[HSE06+BSE] Mg₃P₂O₈ (Cmce), under biaxial strain of +2% in the (001) plane, other dimensions fixed: electron–hole binding energy of the lowest direct excitonic state = 0.871 eV, refractive index at λ = 589 nm from the Bethe–Salpeter equation = 1.708 [measured: unstrained Mg3P2O8 (farringtonite, P21/c): refractive index = 1.559 (at 589 nm, greatest principal value, natural mineral)]